## CaIr2Al10 (space group Cmcm)
r2SCAN results
heat of formation: -0.58 eV atom⁻¹

## 6H-perovskite Ba₃DyRu₂O₉
r2SCAN results
heat of formation: -2.53 eV atom⁻¹

## bertrandite (Be₄Si₂O₇(OH)₂)
vdW-DF2 results
heat of formation: -2.69 eV atom⁻¹

## Y3Pd13B2 (space group P6/mmm)
r2SCAN results
heat of formation: -0.60 eV atom⁻¹

## ScRu2Ge2 (space group I4/mmm)
PBEsol results
heat of formation: -0.51 eV atom⁻¹

## MgCr₅Se₈ (space group F-43m, cubic)
r2SCAN results
heat of formation: -0.90 eV atom⁻¹

## Hf₃TaN (space group Pm-3m, cubic)
SevenNet-0 (machine-learned potential) results
heat of formation: -0.69 eV atom⁻¹

## La₂Pt₃Al₅ (space group Cmc2₁, orthorhombic)
r2SCAN results
heat of formation: -1.01 eV atom⁻¹

## AcScWO6 (space group P312)
PBEsol results
heat of formation: -3.06 eV atom⁻¹

## Ca₂CoIn₈ (space group P4/mmm, tetragonal)
r2SCAN results
heat of formation: -0.29 eV atom⁻¹

## YNi₄Pd₈ (space group I4/mmm, tetragonal)
r2SCAN results
heat of formation: -0.25 eV atom⁻¹

## ordered Sn₀.₄Ge₀.₆ (space group R3m, rhombohedral)
BEEF-vdW results
remark: doubtful: it includes the strain energy of another functional's geometry
heat of formation: 0.06 eV atom⁻¹

## Rb₅SI₂Br (space group Cmcm, orthorhombic)
r2SCAN+rVV10 results
heat of formation: -1.57 eV atom⁻¹

## ScP₃O₉ (space group Cc, monoclinic)
r2SCAN results
heat of formation: -2.68 eV atom⁻¹

## Hg₂GeSiAs₄ (space group I-4, tetragonal)
r2SCAN results
heat of formation: -0.02 eV atom⁻¹

## Ba3FeWN5 (space group Pnnm)
r2SCAN results
heat of formation: -0.92 eV atom⁻¹